tetragonal Ni<sub>2</sub>BaAs<sub>2</sub> by r²SCAN -> density of states within about 0.2 eV of the Fermi level 0.720 states/eV per atom
CdLiRb<sub>2</sub>F<sub>6</sub> in Fm-3m, no. 225 by LDA -> density of states within about 0.2 eV of the Fermi level 0.681 states/eV per atom
GaAgHf in P-6m2, no. 187 by mBEEF -> density of states within about 0.2 eV of the Fermi level 0.520 states/eV per atom, mean Fermi velocity 4.794 10⁵ m/s
BiZnTi in I4/mmm, no. 139 by LDA -> density of states within about 0.2 eV of the Fermi level 0.692 states/eV per atom
CdTi<sub>4</sub>C<sub>2</sub>P in P-6m2, no. 187 by BLYP -> density of states within about 0.2 eV of the Fermi level 0.698 states/eV per atom
La2Al2Pb3Ge in P3m1, +1.6% uniaxial strain along [11-20], other dimensions held by r²SCAN -> density of states within about 0.2 eV of the Fermi level 0.505 states/eV per atom
CeSi<sub>2</sub> in I4<sub>1</sub>/amd, no. 141 by r²SCAN -> density of states within about 0.2 eV of the Fermi level 1.498 states/eV per atom
Sn<sub>2</sub>Se<sub>3</sub>Te in P3m1, no. 156 by LDA (VWN) -> density of states within about 0.2 eV of the Fermi level 0.225 states/eV per atom